Computed values

α-YSF in P4/nmm, at 600 K / DFT (r2SCAN) / 50% quantile of the κL-weighted phonon frequency distribution for a 100 nm grain size: 105 cm^-1 / 90% quantile of the κL-weighted phonon frequency distribution for a 100 nm grain size: 255 cm^-1